Calculated properties

compound; symmetry; method; result
As1 Bi2 N1 Sr6; P21/c, no. 14; r²SCAN shifted to the HSE06 gap + SOC; "theoretical onset above band gap 0.00 eV; onset of direct absorption at 10 per μm 1.91 eV; direct absorption at 589 nm 16 per μm; efficiency of an ideal solar cell 0.5 μm thick by direct absorption 23.8 %"
Ba1 O21 V8; P-1, no. 2; r²SCAN shifted to the HSE06 gap; "theoretical onset above band gap 0.54 eV; onset of direct absorption at 10 per μm 3.70 eV; direct absorption at 589 nm 0.00 per μm; efficiency of an ideal solar cell 0.5 μm thick by direct absorption 4.5 %"
Ba1 S2 Se1; P-421m, no. 113; r²SCAN+rVV10 shifted to the HSE06 gap; "theoretical onset above band gap 0.37 eV; onset of direct absorption at 10 per μm 3.28 eV; direct absorption at 589 nm 0.00 per μm; efficiency of an ideal solar cell 0.5 μm thick by direct absorption 10.3 %"
Cl4 F2 Ta1 Tl2; C2/m, no. 12; r²SCAN+rVV10 shifted to the HSE06 gap; "theoretical onset above band gap 0.13 eV; onset of direct absorption at 10 per μm 2.42 eV; direct absorption at 589 nm 0.00 per μm; efficiency of an ideal solar cell 0.5 μm thick by direct absorption 11.2 %"
Ge1 Mg4 Se6; Cc, no. 9; r²SCAN+rVV10 shifted to the HSE06 gap; "theoretical onset above band gap 0.58 eV; onset of direct absorption at 10 per μm 3.74 eV; direct absorption at 589 nm 0.15 per μm; efficiency of an ideal solar cell 0.5 μm thick by direct absorption 10.5 %"
F8 Ni1 Pd2; C2/m, no. 12; r²SCAN+U shifted to the HSE06 gap; "theoretical onset above band gap 0.04 eV; onset of direct absorption at 10 per μm 2.68 eV; direct absorption at 589 nm 0.00 per μm; efficiency of an ideal solar cell 0.5 μm thick by direct absorption 9.8 %"
FrIn5S8; C2/m; r²SCAN shifted to the HSE06 gap; "theoretical onset above band gap 0.35 eV; onset of direct absorption at 10 per μm 2.90 eV; direct absorption at 589 nm 0.00 per μm; efficiency of an ideal solar cell 0.5 μm thick by direct absorption 9.7 %"
Ca2 Pb1 Se3; Immm, no. 71; r²SCAN shifted to the HSE06 gap + SOC; "theoretical onset above band gap 0.00 eV; onset of direct absorption at 10 per μm 2.11 eV; efficiency of an ideal solar cell 0.5 μm thick by direct absorption 23.0 %"
F8 H2 Na2 Ru1; C2/m, no. 12; r²SCAN shifted to the HSE06 gap; "theoretical onset above band gap 0.03 eV; onset of direct absorption at 10 per μm 6.31 eV; direct absorption at 589 nm 0.00 per μm; efficiency of an ideal solar cell 0.5 μm thick by direct absorption 1.8 %"
Br6 Cs2 Sn1 Sr1; P4/mmm, no. 123; r²SCAN+rVV10 shifted to the HSE06 gap; "theoretical onset above band gap 0.02 eV; onset of direct absorption at 10 per μm 2.78 eV; direct absorption at 589 nm 7.9 per μm; efficiency of an ideal solar cell 0.5 μm thick by direct absorption 27.8 %"
K2Y2PaSe6; C2/m; r²SCAN+rVV10 shifted to the HSE06 gap; "theoretical onset above band gap 0.04 eV; onset of direct absorption at 10 per μm 4.35 eV; direct absorption at 589 nm 0.00 per μm; efficiency of an ideal solar cell 0.5 μm thick by direct absorption 14.4 %"
LiCaNpN3; P21/m; r²SCAN shifted to the HSE06 gap; "theoretical onset above band gap 0.11 eV; direct absorption at 589 nm 0.00 per μm; efficiency of an ideal solar cell 0.5 μm thick by direct absorption 11.4 %"
At4 Ge1 Li2; C2/m, no. 12; r²SCAN shifted to the HSE06 gap + SOC; "theoretical onset above band gap 0.10 eV; onset of direct absorption at 10 per μm 2.08 eV; direct absorption at 589 nm 11 per μm; efficiency of an ideal solar cell 0.5 μm thick by direct absorption 29.1 %"
Sr2Pd3O8; C2/m; r²SCAN shifted to the HSE06 gap; "theoretical onset above band gap 0.19 eV; onset of direct absorption at 10 per μm 3.18 eV; direct absorption at 589 nm 0.00 per μm; efficiency of an ideal solar cell 0.5 μm thick by direct absorption 7.2 %"
Ce1 S4 Sr1 Tl2; P2/m, no. 10; r²SCAN+rVV10 shifted to the HSE06 gap; "theoretical onset above band gap 0.77 eV; onset of direct absorption at 10 per μm 2.41 eV; direct absorption at 589 nm 3.3 per μm; efficiency of an ideal solar cell 0.5 μm thick by direct absorption 13.4 %"
As1 P1 S3; Ima2, no. 46; r²SCAN+rVV10 shifted to the HSE06 gap; "theoretical onset above band gap 0.23 eV; onset of direct absorption at 10 per μm 3.33 eV; direct absorption at 589 nm 0.00 per μm; efficiency of an ideal solar cell 0.5 μm thick by direct absorption 7.3 %"
Ca2CrVO6; P21/c; r²SCAN+U shifted to the HSE06 gap; "theoretical onset above band gap 0.42 eV; onset of direct absorption at 10 per μm 2.64 eV; direct absorption at 589 nm 0.00 per μm; efficiency of an ideal solar cell 0.5 μm thick by direct absorption 11.5 %"
Ni1 O12 Ru2 Sr6; C2/m, no. 12; r²SCAN+U shifted to the HSE06 gap; "theoretical onset above band gap 0.06 eV; onset of direct absorption at 10 per μm 2.61 eV; direct absorption at 589 nm 0.00 per μm; efficiency of an ideal solar cell 0.5 μm thick by direct absorption 16.1 %"
Cl6 Na1 Re1; C2/m, no. 12; r²SCAN+rVV10 shifted to the HSE06 gap; "theoretical onset above band gap 0.01 eV; onset of direct absorption at 10 per μm 1.10 eV; direct absorption at 589 nm 1.8 per μm; efficiency of an ideal solar cell 0.5 μm thick by direct absorption 25.6 %"
Eu1 Ga2 O12 Se4; P2/m, no. 10; r²SCAN shifted to the HSE06 gap; "theoretical onset above band gap 0.06 eV; onset of direct absorption at 10 per μm 2.86 eV; direct absorption at 589 nm 0.00 per μm; efficiency of an ideal solar cell 0.5 μm thick by direct absorption 15.1 %"
ZnGa2Te4; P-42m; r²SCAN shifted to the HSE06 gap + SOC; "theoretical onset above band gap 0.22 eV; onset of direct absorption at 10 per μm 2.31 eV; direct absorption at 589 nm 5.7 per μm; efficiency of an ideal solar cell 0.5 μm thick by direct absorption 26.3 %"
Na2Cr2AsS6; C2/m; r²SCAN shifted to the HSE06 gap; "theoretical onset above band gap 1.08 eV; onset of direct absorption at 10 per μm 2.30 eV; direct absorption at 589 nm 7.0 per μm; efficiency of an ideal solar cell 0.5 μm thick by direct absorption 7.9 %"
Ba4ZrOs3O12; R-3m; r²SCAN shifted to the HSE06 gap; "theoretical onset above band gap 0.20 eV; onset of direct absorption at 10 per μm 1.47 eV; direct absorption at 589 nm 2.9 per μm; efficiency of an ideal solar cell 0.5 μm thick by direct absorption 25.8 %"
Cl1 Cs2 I3 Sn1; Immm, no. 71; r²SCAN+rVV10 shifted to the HSE06 gap; "theoretical onset above band gap 0.00 eV; onset of direct absorption at 10 per μm 2.02 eV; direct absorption at 589 nm 10 per μm; efficiency of an ideal solar cell 0.5 μm thick by direct absorption 33.6 %"
F2 Mn1 O8 P2 V1; P-1, no. 2; r²SCAN+U shifted to the HSE06 gap; "theoretical onset above band gap 0.05 eV; onset of direct absorption at 10 per μm 2.88 eV; direct absorption at 589 nm 0.00 per μm; efficiency of an ideal solar cell 0.5 μm thick by direct absorption 10.6 %"
Th2Se5; Pbcn; r²SCAN shifted to the HSE06 gap; "theoretical onset above band gap 0.06 eV; onset of direct absorption at 10 per μm 1.45 eV; efficiency of an ideal solar cell 0.5 μm thick by direct absorption 31.4 %"
K1 Po2 Y1; R-3m, no. 166; r²SCAN shifted to the HSE06 gap + SOC; "theoretical onset above band gap 0.83 eV; onset of direct absorption at 10 per μm 2.00 eV; direct absorption at 589 nm 19 per μm; efficiency of an ideal solar cell 0.5 μm thick by direct absorption 11.9 %"
Pu1 Rb2 Se4 Y1; P2/m, no. 10; r²SCAN+rVV10 shifted to the HSE06 gap; "theoretical onset above band gap 0.25 eV; onset of direct absorption at 10 per μm 3.50 eV; direct absorption at 589 nm 0.093 per μm; efficiency of an ideal solar cell 0.5 μm thick by direct absorption 15.0 %"
C10H10Br2Cu2N2; P-1, no. 2; r²SCAN+rVV10 shifted to the HSE06 gap; "theoretical onset above band gap 0.11 eV; onset of direct absorption at 10 per μm 2.41 eV; direct absorption at 589 nm 0.46 per μm; efficiency of an ideal solar cell 0.5 μm thick by direct absorption 18.4 %"
Cu1 Sc1 Se1 Sr1 Te2; Cmcm, no. 63; r²SCAN+rVV10 shifted to the HSE06 gap; "theoretical onset above band gap 0.50 eV; onset of direct absorption at 10 per μm 2.42 eV; direct absorption at 589 nm 5.0 per μm; efficiency of an ideal solar cell 0.5 μm thick by direct absorption 18.8 %"
C17H11N3O3; P21, no. 4; r²SCAN+rVV10 shifted to the HSE06 gap; "theoretical onset above band gap 0.04 eV; onset of direct absorption at 10 per μm 2.74 eV; direct absorption at 589 nm 0.00 per μm; efficiency of an ideal solar cell 0.5 μm thick by direct absorption 4.2 %"
Hf1 Li1 N1 O1; P4/mmm, no. 123; r²SCAN shifted to the HSE06 gap; "theoretical onset above band gap 0.00 eV; onset of direct absorption at 10 per μm 0.94 eV; direct absorption at 589 nm 12 per μm; efficiency of an ideal solar cell 0.5 μm thick by direct absorption 24.9 %"